DFT results

r²SCAN run on L10 FePd [P4/mmm, #123], single tantalum impurity atom (remark: it replaces Fe) finished: E_sol at the solubility limit = 0.87 eV, solute misfit volume = 4.9 Å³ per solute atom, solute magnetic moment = -0.4 μ_B
r²SCAN+rVV10 run on C8H2Cl2O4Zn [P21/c, #14] finished: E_hull = 252 meV/atom, atomization energy per atom = 5.38 eV/atom, ρ = 2.28 g cm⁻³
r²SCAN run on Zr18H [R-3m, #166] finished: ρ = 6.43 g cm⁻³, atomization energy per atom = 5.53 eV/atom, N(EF) = 0.907 per eV per atom
r²SCAN run on MgZr3O [Cmcm, #63] finished: formation energy per atom = -1.13 eV/atom
r²SCAN+rVV10 shifted to the HSE06 gap run on ZrSe2 [R-3m, #166] finished: calculated blueshift of the absorption onset from the bandgap = 0.94 eV, direct absorption onset at α = 10 μm⁻¹ = 1.98 eV, coefficient of direct absorption for 589 nm light = 13 per μm, ideal PCE at 0.5 μm absorber thickness (direct transitions only) = 10.0 %
r²SCAN+rVV10 run on Fr2PoBr6 [Fm-3m, #225] finished: E_hull = 0.0 meV/atom, ρ = 5.59 g cm⁻³, formation energy E_f calculated with spin–orbit coupling (SOC) = -1.255 eV/atom
r²SCAN run on Y2MgNi2 [Immm, #71] finished: colour parameter L* = 79, CIELAB a* = -1, CIE 1976 b* coordinate = 4, chroma in the CIE L*a*b* colour space = 4
r²SCAN+U run on CsFeBP2O8(OH) [P21/c, #14] finished: electron density-of-states effective mass = 28 m₀, Nc at 300 K = 3.6e+21 cm⁻³, CB1–CB2 separation within the CBM spin channel = 0.01 eV, hole mass = 10 m₀, density-of-states mass md* for holes = 10 m₀, effective density of states in the valence band at 300 K = 8.3e+20 cm⁻³
r²SCAN run on HfPdSn [P63mc, #186] finished: DOS(EF) (with SOC) = 0.19 per eV per atom
PBEsol with spin–orbit coupling run on Pt3Sn4 [R-3m, #166] finished: electrical resistivity at 300 K = 16.0 micro-ohm cm
r²SCAN run on RhPd4Cu5 [P4/mmm, #123] finished: Drude plasma frequency = 5.25 eV, root-mean-square Fermi velocity = 4.94 ×10⁵ m/s, interconnect figure of merit ρλ = 11.3 ×10⁻¹⁶ Ω m², min. plasma freq. = 5.06 eV, ħω_p (max) = 5.34 eV, product of resistivity and electron mean free path along the most favourable axis = 10.7 ×10⁻¹⁶ Ω m²
r²SCAN+U run on MnBO3 [C2/c] (remark: without LO-TO splitting) finished: highest phonon wavenumber at q = 0 (without LO–TO splitting) = 1274 cm^-1
r²SCAN run on YCo4Ni8 [C2/m, #12], neutral Co-site vacancy, pure-element reservoirs, 26-atom supercell (remark: doubtful: it includes the strain energy of another functional's geometry) finished: E_f = 1.09 eV
r²SCAN run on Mg4Pd2CuAu [R-3m, #166] finished: imaginary part of the dielectric constant due to interband transitions at 0.5 eV = 45, imaginary part of the dielectric constant due to interband transitions at 0.75 eV = 29, imaginary part of the dielectric constant due to interband transitions at 1 eV = 15, imaginary part of the dielectric constant due to interband transitions at 1.25 eV = 7.4, imaginary part of the dielectric constant due to interband transitions at 1.5 eV = 4.5, imaginary part of the dielectric constant due to interband transitions at 2 eV = 6.0
r²SCAN run on YAu8In2 [C2/m, #12] finished: colour parameter L* = 84, CIELAB a* = -1, CIE 1976 b* coordinate = 5, chroma in the CIE L*a*b* colour space = 5
r²SCAN+rVV10 run on Y6Se5 [C2/m] finished: 11 component of the elastic stiffness tensor in Voigt notation = 128 GPa, 12 component of the elastic stiffness tensor in Voigt notation = 46.9 GPa, 13 component of the elastic stiffness tensor in Voigt notation = 63.8 GPa, 22 component of the elastic stiffness tensor in Voigt notation = 125 GPa, 23 component of the elastic stiffness tensor in Voigt notation = 60.6 GPa, 33 component of the elastic stiffness tensor in Voigt notation = 110 GPa